Computed values

formula  space group  theory  remark  result
half-Heusler FeTiTe  -  r²SCAN+rVV10  -  unit-cell volume 197.8 Å³; number of formula units Z 4
Ta2SbAs  P-6m2, No. 187  r²SCAN+rVV10  -  conventional cell volume 75.68 Å³; number of formula units Z 1
Sr6PbSn2Se9  Cm, No. 8  r²SCAN+rVV10  -  volume of the unit cell (36 atoms) 1072 Å³
Ti2Cu4Al  R-3m, No. 166  r2SCAN  -  unit cell volume (hexagonal axes, 21 atoms) 279.7 Å³
Ti2ZnAl  I4/mmm, No. 139  mBEEF  -  unit cell volume 124.1 Å³; number of atoms in the cell 8
Ni4GeSi3  Cmc2_1, No. 36  PET-OMat-S (machine-learned potential)  doubtful: it relaxed to a cell whose proportions differ from the given one's by over 8%  cell volume V 399.8 Å³; number of formula units Z 4; volume per atom 12.49 Å³
RbLiGeF6  P312, No. 149  HSE06  -  cell volume V (9 atoms) 141.8 Å³
Na2TlInCl4  P2/m, No. 10  LDA  -  unit-cell volume 199.9 Å³; number of atoms in the cell 8
Ga2PSb  P-4m2, No. 115  LDA  -  volume of the conventional unit cell (4 atoms) 94.57 Å³
Sr3Ca5Ru2N8  P1, No. 1  HSE06  -  unit cell volume 291.6 Å³; number of formula units Z 1
FeCoPtNi  Pmmm, No. 47  PBEsol  -  volume of the unit cell (Z = 1) 47.65 Å³
CrMoF7  P-1, No. 2  r²SCAN+U  -  conventional cell volume (54 atoms) 704.2 Å³
NaBe2(BO3)F2  R32, No. 155  r2SCAN  -  volume of the unit cell (hexagonal axes, Z = 3) 272.7 Å³
Rb2MgHgF6  R-3m, No. 166  r2SCAN  -  unit cell volume (hexagonal axes) 1006 Å³; number of formula units Z 6
CdSnIBr3  Cm  LDA  -  unit cell volume 374.7 Å³; number of formula units Z 2
ZnGaAsTe  R3m, No. 160  r²SCAN+rVV10  -  unit cell volume (hexagonal axes) 302.3 Å³; number of formula units Z 3
ScVO4  Cmcm, No. 63  PET-OMAD-S (machine-learned potential)  -  unit cell volume (24 atoms) 310.3 Å³
alpha-MnS  Fm-3m  vdW-DF-cx  -  conventional cell volume 126.4 Å³; number of formula units Z 4; volume per atom 15.80 Å³
MgLa3  Pm-3m, No. 221  r2SCAN  -  conventional cell volume (4 atoms) 135.4 Å³; volume per atom 33.84 Å³
Cu8Zn2Ga  C2/m, No. 12  r2SCAN  -  volume of the unit cell (22 atoms) 265.3 Å³
Li2Zn3Ti6O16  P2_1, No. 4  HSE06  -  unit cell volume 585.9 Å³; number of atoms in the cell 54
Ga2GeS5  Cmcm, No. 63  r2SCAN  -  cell volume (Z = 4) 815.9 Å³
HfCoNiSi2  C2  PBE  -  cell volume (30 atoms) 404.8 Å³
LuSe  P6_3/mmc, No. 194  r2SCAN  -  unit cell volume 178.0 Å³; number of formula units Z 4; volume per atom 22.25 Å³
Cu2SbAsS8  C2, No. 5  LDA  -  cell volume V 520.9 Å³; number of formula units Z 2
Ni4Al3Si2  R-3m, No. 166  r2SCAN  -  unit cell volume (hexagonal axes, Z = 3) 331.3 Å³
Ti3Ta2NbFe3Ru3  Cmm2  r2SCAN  -  conventional cell volume (Z = 2) 347.9 Å³
VOF  Pmn2_1, No. 31  r²SCAN+U  -  volume of the unit cell 198.0 Å³; number of formula units Z 6
Ca2Pt2Cd  Immm, No. 71  PBEsol  -  conventional cell volume (10 atoms) 217.9 Å³
Mn2Co3Si  Cmmm  r2SCAN  -  unit-cell volume 267.6 Å³; number of atoms in the cell 24
Rh3Pt  Cmmm, No. 65  r2SCAN  -  unit cell volume (8 atoms) 112.9 Å³; volume per atom 14.11 Å³
BaTmNpO6  P-31c, No. 163  r2SCAN  -  unit cell volume (18 atoms) 313.9 Å³